First-principles data

r2SCAN+rVV10 run on ordered CuIn0.5Al0.5Te2 in I-4, no. 82, 300 K finished: κ_L along a in a single 100 nm grain = 3.7 W m⁻¹ K⁻¹, κ_L along b in a single 100 nm grain = 3.7 W m⁻¹ K⁻¹, c-axis lattice thermal conductivity of a single 100 nm grain = 3.0 W m⁻¹ K⁻¹
DFT-r2SCAN run on La2Al3Ge4 in Cmce finished: absorptive part ε_2 of the interband dielectric function averaged from 800 to 2500 nm = 39
r2SCAN+rVV10 run on Y5BiSb4 in Immm finished: volume-normalised absorption cross-section of a small spherical particle in water over 400–700 nm = 12 μm²/μm³, volume-normalised absorption cross-section of a small spherical particle in water over 700–1350 nm = 4.4 μm²/μm³
r2SCAN+rVV10 with HSE06 band edges run on interface between Pd (111) and antifluorite-type Li2O (110) finished: electron barrier height = 4.15 eV
DFT-r2SCAN run on AgCuF5 in C2/c, no. 15, (1 0 -1) face finished: WF = 8.3 eV
r2SCAN+rVV10 run on AuPdPtTe4 in Imma, no. 74 finished: electron occupation of the 4d subshell per palladium atom = 9.1, DOS-weighted average of E − E_F over occupied Pd 4d states = -3.87 eV, electron occupation of the 5d subshell per platinum atom = 8.8, DOS-weighted average of E − E_F over occupied Pt 5d states = -4.24 eV, electron occupation of the 5d subshell per gold atom = 9.7, DOS-weighted average of E − E_F over occupied Au 5d states = -4.56 eV
r2SCAN with HSE06 band edges run on crystalline NiW on a-HfO2, with 7 O/nm² at the interface (remark: a learned potential made the glass; doubtful) finished: hole barrier height = 3.221 eV
DFT-r2SCAN run on Ag2Ga4Mg3Zn2 in P-3m1, no. 164 finished: Re(ε) at 633 nm = -9.7, imaginary dielectric function ε_2(633 nm) = 27
DFT-r2SCAN run on C5H5N3OS in P2_1/c, no. 14 finished: electronic band gap at the r2SCAN level without SOC = 3.30 eV
DFT-r2SCAN run on F7SmSn in P2_1/c, no. 14, 600 K finished: 50% thermal conductivity accumulation frequency = 38 1/cm, 90% thermal conductivity accumulation frequency = 139 1/cm
r2SCAN+U run on C2CoO6Sr in P-1, no. 2, (1 -1 1) face, outermost layer O, subsurface O and SrCoC2O2 finished: surface energy σ = 0.5 J m⁻²
SCAN+rVV10 run on CdO6SrTaY in F-43m, no. 216, in the SrMgYTaO6 lattice finished: m_h* (harmonic average over directions) = 0.557 m0
DFT-r2SCAN run on Sc6MgZr in P4/mmm finished: Weiss temperature θ_W = 217 K
r2SCAN+U run on F6KMoTl2 in Fm-3m, no. 225 finished: total magnetic moment per atom = 0.3 μB per atom
r2SCAN+rVV10 run on CsKCa2Sb2 in P4mm, at 300 K finished: frequency ω at which the normalized cumulative κ_L of 100 nm grains reaches 50% = 52 1/cm, frequency ω at which the normalized cumulative κ_L of 100 nm grains reaches 90% = 196 1/cm
DFT-r2SCAN run on Sr2In7Si in P-4m2 finished: mean Bader charge on strontium atoms = 1.43 e, mean Bader charge on indium atoms = -0.31 e, mean Bader charge on silicon atoms = -0.71 e